Simulation summary

Si9C9F(0001) slab [P-3m1, no. 164]; band alignment in G0W0 (on r²SCAN's bands); surface electron affinity χ at the G_0W_0 level: 5.93 eV